Calculated properties

Formula	Space group	Method	Remark	Result
intermetallic Ti2WMoCo8	P3m1	PBEsol	another spin order may be lower	net moment 4.85 μB per formula unit
strontium scandium aluminum nitride (Sr3ScAlN4)	Pnna	r²SCAN+rVV10	-	net magnetic moment per formula unit 0.00 μB
barium iron oxide (Ba2Fe6O11)	R3	PBE+U	-	total magnetic moment per formula unit 0.00 μB
iron tin silicide (Fe6SnSi)	P4/mmm	r2SCAN	doubtful: it relaxed to a cell whose proportions differ from the given one's by over 8%	net moment 14.87 μB/formula unit
beryllium cobalt oxide (BeCo2O4)	Fd-3m	HSEsol	-	total magnetic moment 0.00 μB per formula unit
Nb3As5O15	Pnc2	r²SCAN+rVV10	-	net magnetic moment per formula unit 0.00 μB
BiPdTe	P213	r²SCAN+rVV10	-	magnetic moment 0.00 μB/formula unit
LiZnGe2N4	I-4	r²SCAN+rVV10	-	magnetic moment 1.00 μB per formula unit
intermetallic CrNi2Ga2	P2/m	r2SCAN	-	net magnetic moment 0.04 μB/formula unit
tantalum cobalt silicide (TaCo3Si2)	P6/mmm	PBE	-	total spin moment 0.00 μB per formula unit
MnV2O6	C222	r2SCAN	-	magnetic moment 0.00 μB per formula unit
C17H50Br	P1	r²SCAN+rVV10	the magnetic order is undecided	net magnetic moment 0.57 μB per formula unit